Simulation summary

FrAg3O2 [P-3m1] by r2SCAN+rVV10 shifted to the HSE06 gap → calculated E_onset − Eg 0.23 eV, direct absorption onset at α = 10 μm⁻¹ 3.62 eV, linear absorption coefficient (direct transitions, 589 nm) 0.00 per μm, maximum theoretical PV efficiency for a 0.5-micrometer-thick absorber (direct absorption only) 7.1 %
Ag2InSbS4 [Pmn21] by r2SCAN+rVV10 shifted to the HSE06 gap → calculated E_onset − Eg 0.38 eV, direct absorption onset at α = 10 μm⁻¹ 2.70 eV, linear absorption coefficient (direct transitions, 589 nm) 0.00 per μm, maximum theoretical PV efficiency for a 0.5-micrometer-thick absorber (direct absorption only) 12.4 %
Al3AsSe3 [Cm] by r2SCAN+rVV10 shifted to the HSE06 gap → calculated E_onset − Eg 1.10 eV, direct absorption onset at α = 10 μm⁻¹ 3.92 eV, linear absorption coefficient (direct transitions, 589 nm) 0.023 per μm, maximum theoretical PV efficiency for a 0.5-micrometer-thick absorber (direct absorption only) 5.2 %
ZnMn2SnO6 [R3] by r2SCAN+U shifted to the HSE06 gap → calculated E_onset − Eg 0.14 eV, direct absorption onset at α = 10 μm⁻¹ 1.81 eV, linear absorption coefficient (direct transitions, 589 nm) 45 per μm, maximum theoretical PV efficiency for a 0.5-micrometer-thick absorber (direct absorption only) 26.5 %
LiPaCSe [R-3m] by r2SCAN shifted to the HSE06 gap → calculated E_onset − Eg 0.68 eV, direct absorption onset at α = 10 μm⁻¹ 1.82 eV, linear absorption coefficient (direct transitions, 589 nm) 13 per μm, maximum theoretical PV efficiency for a 0.5-micrometer-thick absorber (direct absorption only) 18.1 %
KSnAs [P63mc] by r2SCAN+rVV10 shifted to the HSE06 gap → calculated E_onset − Eg 0.38 eV, direct absorption onset at α = 10 μm⁻¹ 2.24 eV, linear absorption coefficient (direct transitions, 589 nm) 8.3 per μm, maximum theoretical PV efficiency for a 0.5-micrometer-thick absorber (direct absorption only) 22.7 %
Na2RuH6 [Cmcm] by r2SCAN shifted to the HSE06 gap → calculated E_onset − Eg 0.74 eV, direct absorption onset at α = 10 μm⁻¹ 3.28 eV, linear absorption coefficient (direct transitions, 589 nm) 0.66 per μm, maximum theoretical PV efficiency for a 0.5-micrometer-thick absorber (direct absorption only) 16.4 %
CsRbPtTe2 [Imm2] by r2SCAN+rVV10 shifted to the HSE06 gap → calculated E_onset − Eg 0.69 eV, direct absorption onset at α = 10 μm⁻¹ 2.81 eV, linear absorption coefficient (direct transitions, 589 nm) 0.00 per μm, maximum theoretical PV efficiency for a 0.5-micrometer-thick absorber (direct absorption only) 9.2 %
NaFe3(PO4)3 [C2/c] by r2SCAN+U shifted to the HSE06 gap → calculated E_onset − Eg 0.01 eV, direct absorption onset at α = 10 μm⁻¹ 1.23 eV, linear absorption coefficient (direct transitions, 589 nm) 0.085 per μm, maximum theoretical PV efficiency for a 0.5-micrometer-thick absorber (direct absorption only) 14.5 %
TlAcI [P-3m1] by r2SCAN+rVV10 shifted to the HSE06 gap → calculated E_onset − Eg 0.55 eV, direct absorption onset at α = 10 μm⁻¹ 1.59 eV, linear absorption coefficient (direct transitions, 589 nm) 60 per μm, maximum theoretical PV efficiency for a 0.5-micrometer-thick absorber (direct absorption only) 13.4 %
LaIr2O6 [P-31m] by r2SCAN shifted to the HSE06 gap → calculated E_onset − Eg 0.13 eV, direct absorption onset at α = 10 μm⁻¹ 0.95 eV, maximum theoretical PV efficiency for a 0.5-micrometer-thick absorber (direct absorption only) 20.7 %
K4Sc3RuO8 [R-3m] by r2SCAN shifted to the HSE06 gap → calculated E_onset − Eg 0.17 eV, direct absorption onset at α = 10 μm⁻¹ 3.48 eV, linear absorption coefficient (direct transitions, 589 nm) 0.00 per μm, maximum theoretical PV efficiency for a 0.5-micrometer-thick absorber (direct absorption only) 4.7 %
Ba2InTiTe5 [Cmc21] by r2SCAN+rVV10 shifted to the HSE06 gap → calculated E_onset − Eg 0.01 eV, direct absorption onset at α = 10 μm⁻¹ 2.10 eV, linear absorption coefficient (direct transitions, 589 nm) 11 per μm, maximum theoretical PV efficiency for a 0.5-micrometer-thick absorber (direct absorption only) 30.5 %
La3AuSiSe7 [P63] by r2SCAN+rVV10 shifted to the HSE06 gap → calculated E_onset − Eg 0.46 eV, direct absorption onset at α = 10 μm⁻¹ 3.08 eV, linear absorption coefficient (direct transitions, 589 nm) 0.00 per μm, maximum theoretical PV efficiency for a 0.5-micrometer-thick absorber (direct absorption only) 8.9 %
TlAuSnS3 [P21/m] by r2SCAN+rVV10 shifted to the HSE06 gap → calculated E_onset − Eg 0.60 eV, direct absorption onset at α = 10 μm⁻¹ 2.37 eV, linear absorption coefficient (direct transitions, 589 nm) 3.8 per μm, maximum theoretical PV efficiency for a 0.5-micrometer-thick absorber (direct absorption only) 15.6 %
Sr4N2Te [Cmcm] by r2SCAN+rVV10 shifted to the HSE06 gap → calculated E_onset − Eg 0.46 eV, direct absorption onset at α = 10 μm⁻¹ 1.97 eV, linear absorption coefficient (direct transitions, 589 nm) 11 per μm, maximum theoretical PV efficiency for a 0.5-micrometer-thick absorber (direct absorption only) 20.0 %
Cs2PtBr4 [P4/mmm] by r2SCAN shifted to the HSE06 gap+SOC → calculated E_onset − Eg 1.59 eV, direct absorption onset at α = 10 μm⁻¹ 4.66 eV, linear absorption coefficient (direct transitions, 589 nm) 0.00 per μm, maximum theoretical PV efficiency for a 0.5-micrometer-thick absorber (direct absorption only) 0.3 %
Ba2MgBi2 [Cmc21] by r2SCAN+rVV10 shifted to the HSE06 gap → calculated E_onset − Eg 0.15 eV, direct absorption onset at α = 10 μm⁻¹ 1.85 eV, linear absorption coefficient (direct transitions, 589 nm) 21 per μm, maximum theoretical PV efficiency for a 0.5-micrometer-thick absorber (direct absorption only) 26.7 %
SrFeRuO6 [P312] by r2SCAN+U shifted to the HSE06 gap → calculated E_onset − Eg 0.42 eV, direct absorption onset at α = 10 μm⁻¹ 2.45 eV, linear absorption coefficient (direct transitions, 589 nm) 1.0 per μm, maximum theoretical PV efficiency for a 0.5-micrometer-thick absorber (direct absorption only) 20.4 %
InGeTaS5 [P-1] by r2SCAN shifted to the HSE06 gap → calculated E_onset − Eg 0.53 eV, direct absorption onset at α = 10 μm⁻¹ 1.80 eV, linear absorption coefficient (direct transitions, 589 nm) 16 per μm, maximum theoretical PV efficiency for a 0.5-micrometer-thick absorber (direct absorption only) 17.0 %
TlAgUS3 [Cmcm] by r2SCAN+rVV10 shifted to the HSE06 gap → calculated E_onset − Eg 0.06 eV, direct absorption onset at α = 10 μm⁻¹ 2.37 eV, linear absorption coefficient (direct transitions, 589 nm) 2.4 per μm, maximum theoretical PV efficiency for a 0.5-micrometer-thick absorber (direct absorption only) 21.3 %
Ag2Zn2TeO6 [C2/m] by r2SCAN shifted to the HSE06 gap → calculated E_onset − Eg 1.29 eV, direct absorption onset at α = 10 μm⁻¹ 4.72 eV, linear absorption coefficient (direct transitions, 589 nm) 0.00 per μm, maximum theoretical PV efficiency for a 0.5-micrometer-thick absorber (direct absorption only) 1.9 %
NaLiCeSe3 [P21/m] by r2SCAN+rVV10 shifted to the HSE06 gap → calculated E_onset − Eg 0.25 eV, direct absorption onset at α = 10 μm⁻¹ 2.07 eV, linear absorption coefficient (direct transitions, 589 nm) 12 per μm, maximum theoretical PV efficiency for a 0.5-micrometer-thick absorber (direct absorption only) 21.0 %
K3LiPu2Se6 [C2/m] by r2SCAN+rVV10 shifted to the HSE06 gap → calculated E_onset − Eg 0.18 eV, direct absorption onset at α = 10 μm⁻¹ 1.50 eV, linear absorption coefficient (direct transitions, 589 nm) 16 per μm, maximum theoretical PV efficiency for a 0.5-micrometer-thick absorber (direct absorption only) 28.2 %
FrCmTe2 [P63/mmc] by r2SCAN+rVV10 shifted to the HSE06 gap → calculated E_onset − Eg 0.15 eV, direct absorption onset at α = 10 μm⁻¹ 2.74 eV, linear absorption coefficient (direct transitions, 589 nm) 0.74 per μm, maximum theoretical PV efficiency for a 0.5-micrometer-thick absorber (direct absorption only) 18.8 %
Cs2NaBi [P63/mmc] by r2SCAN+rVV10 shifted to the HSE06 gap → calculated E_onset − Eg 0.31 eV, direct absorption onset at α = 10 μm⁻¹ 1.68 eV, linear absorption coefficient (direct transitions, 589 nm) 33 per μm, maximum theoretical PV efficiency for a 0.5-micrometer-thick absorber (direct absorption only) 15.5 %
Rb2Bi2NpS6 [C2/m] by r2SCAN+rVV10 shifted to the HSE06 gap → calculated E_onset − Eg 0.49 eV, direct absorption onset at α = 10 μm⁻¹ 3.69 eV, linear absorption coefficient (direct transitions, 589 nm) 0.00 per μm, maximum theoretical PV efficiency for a 0.5-micrometer-thick absorber (direct absorption only) 6.6 %
indium(I) iodide [Cmcm] by r2SCAN+rVV10 shifted to the HSE06 gap → calculated E_onset − Eg 0.24 eV, direct absorption onset at α = 10 μm⁻¹ 2.30 eV, linear absorption coefficient (direct transitions, 589 nm) 3.5 per μm, maximum theoretical PV efficiency for a 0.5-micrometer-thick absorber (direct absorption only) 23.3 %
CsRbSn2Bi2 [P3m1] by r2SCAN shifted to the HSE06 gap+SOC → calculated E_onset − Eg 0.11 eV, direct absorption onset at α = 10 μm⁻¹ 1.19 eV, linear absorption coefficient (direct transitions, 589 nm) 39 per μm, maximum theoretical PV efficiency for a 0.5-micrometer-thick absorber (direct absorption only) 0.5 %
Rb2AgVBr6 [C2/m] by r2SCAN+U+rVV10 shifted to the HSE06 gap → calculated E_onset − Eg 0.02 eV, direct absorption onset at α = 10 μm⁻¹ 3.31 eV, linear absorption coefficient (direct transitions, 589 nm) 1.1 per μm, maximum theoretical PV efficiency for a 0.5-micrometer-thick absorber (direct absorption only) 15.8 %
ZnFe4F12 [C2/m] by r2SCAN+U shifted to the HSE06 gap → calculated E_onset − Eg 0.02 eV, linear absorption coefficient (direct transitions, 589 nm) 0.00 per μm, maximum theoretical PV efficiency for a 0.5-micrometer-thick absorber (direct absorption only) 4.5 %
Rb6CrF12 [P-1] by r2SCAN shifted to the HSE06 gap → calculated E_onset − Eg 0.23 eV, direct absorption onset at α = 10 μm⁻¹ 5.06 eV, linear absorption coefficient (direct transitions, 589 nm) 0.00 per μm